First-principles data

Compound, Symmetry, Method, Remark, Result
Cu2CrBr6, R-3, rVV10, -, unit cell volume (hexagonal axes) 663.8 Å³; number of atoms in the cell 27; volume per atom 24.59 Å³
NiAl3Ge3, P-3m1, r2SCAN, -, unit cell volume (Z = 10) 1334 Å³
BeHg2Te3, Cmc21, r2SCAN+D3(BJ)-ATM, -, unit cell volume 718.7 Å³; number of atoms in the cell 24; volume per atom 29.95 Å³
KPt2In2, I4/mmm, r2SCAN+rVV10, -, unit cell volume 231.7 Å³; number of formula units Z 2
Sc6RuSe2, P-62m, OFR2, -, unit cell volume (9 atoms) 176.9 Å³
Ac2Ti2O7, Cmc21, r2SCAN, -, unit cell volume (44 atoms) 585.2 Å³; volume per atom 13.30 Å³
Hf4WIn3, P4/mmm, PBEsol, -, unit cell volume 163.2 Å³; number of atoms in the cell 8
Ca2PdPt3, R-3m, r2SCAN, -, unit cell volume (hexagonal axes) 336.1 Å³; number of formula units Z 3
BST 50/50, Fm-3m, PBEsol+U, -, unit cell volume (40 atoms) 495.5 Å³
Ta4ZnGaC, F-43m, r2SCAN, -, unit cell volume (112 atoms) 1659 Å³
Sr2BiI, R-3m, BLYP, -, unit cell volume (hexagonal axes) 540.1 Å³; number of formula units Z 3
C15H10O2, P-1, r2SCAN+D3(BJ), doubtful: the cell isn't fully relaxed, unit cell volume 499.2 Å³; number of formula units Z 2
MgNiO(BO3), Pnma, r2SCAN+U, -, unit cell volume 257.6 Å³; number of atoms in the cell 28
Ni4AlSi, P-6m2, PBE, -, unit cell volume 68.11 Å³; number of formula units Z 1
Y5Re2O12, C2/m, r2SCAN, -, unit cell volume (Z = 2) 497.4 Å³
CoBiSb, Pmn21, r2SCAN, -, unit cell volume 128.8 Å³; number of formula units Z 2
Ca4P2IBr, P2/m, LAK, -, unit cell volume 232.4 Å³; number of formula units Z 1
moncheite (platinum ditelluride), -, PBE+D3(BJ), -, unit cell volume 72.26 Å³; number of formula units Z 1
B33 ZrAl, -, LDA, -, unit cell volume 149.9 Å³; number of formula units Z 4
C10H6Br2N2O4, P-1, HSE06+D3, -, unit cell volume 305.6 Å³; number of formula units Z 1; volume per atom 12.73 Å³
AuCu4InSn2, Pmm2, PBEsol, -, unit cell volume 141.6 Å³; number of atoms in the cell 8; volume per atom 17.71 Å³
CsFeMo2O8, P-3, r2SCAN+U, -, unit cell volume 220.6 Å³; number of formula units Z 1
SrLaAu2P2, P-3m1, r2SCAN, -, unit cell volume (Z = 1) 137.1 Å³
Ge2TeSe, Cm, r2SCAN+rVV10, -, unit cell volume 201.0 Å³; number of formula units Z 2